r2SCAN gives orthorhombic BaSr2 [Cmcm, #63] a single-crystal elastic constant C11 of 21.6 GPa, a single-crystal elastic constant C12 of 9.8 GPa, a single-crystal elastic constant C13 of 2.8 GPa, a single-crystal elastic constant C22 of 21.6 GPa, a single-crystal elastic constant C23 of 3.0 GPa and a single-crystal elastic constant C33 of 23.5 GPa.
r2SCAN+U predicts that MgMn4Si8O22 [P1] has a single-crystal elastic constant C24 of -0.5 GPa, a single-crystal elastic constant C25 of -10.5 GPa, a single-crystal elastic constant C26 of 15.5 GPa, a single-crystal elastic constant C34 of -18.4 GPa, a single-crystal elastic constant C35 of -17.1 GPa and a single-crystal elastic constant C36 of 6.6 GPa.
r2SCAN predicts that monoclinic Gd3Ni2 [C2/m, #12] has a single-crystal elastic constant C44 of 24.8 GPa, a single-crystal elastic constant C55 of 12.4 GPa, a single-crystal elastic constant C66 of 21.2 GPa, a single-crystal elastic constant C15 of 12.6 GPa, a single-crystal elastic constant C25 of 5.8 GPa and a single-crystal elastic constant C35 of -3.9 GPa.
r2SCAN gives tetragonal Pd4Au3In [I4/mmm, #139] a single-crystal elastic constant C11 of 218 GPa, a single-crystal elastic constant C12 of 104 GPa, a single-crystal elastic constant C13 of 155 GPa, a single-crystal elastic constant C33 of 185 GPa, a single-crystal elastic constant C44 of 83.4 GPa and a single-crystal elastic constant C66 of 33.8 GPa.